First-principles data

Within r2SCAN shifted to the HSE06 gap, Ca1 Na2 O6 Os1 (space group P21/c) is found to have a calculated energy difference ΔE (absorption onset minus band gap) of 0.26 eV, a photon energy hν at the 10 per micron onset of direct absorption of 2.81 eV, an α_direct at λ = 589 nm of 0.00 per μm and a η_max of an ideal 0.5 μm thick solar cell (direct transitions only) of 11.6 %. Within r2SCAN shifted to the HSE06 gap + spin-orbit coupling, Br4 Cs1 Pb1 Rb1 (space group I4mm) is found to have a calculated energy difference ΔE (absorption onset minus band gap) of 0.00 eV, a photon energy hν at the 10 per micron onset of direct absorption of 3.21 eV, an α_direct at λ = 589 nm of 4.5 per μm and a η_max of an ideal 0.5 μm thick solar cell (direct transitions only) of 24.7 %.